DFT results

| compound | method | remark | average Born dynamical charge of germanium [e] | average Born dynamical charge of selenium [e] | average Born dynamical charge of silicon [e] | average Born dynamical charge of tellurium [e] |
|---|---|---|---|---|---|---|
| melt-quenched amorphous Ge29Se16Si24Te31 | r2SCAN+rVV10 | a learned potential made the glass | 1.40 | -1.82 | 1.26 | -1.36 |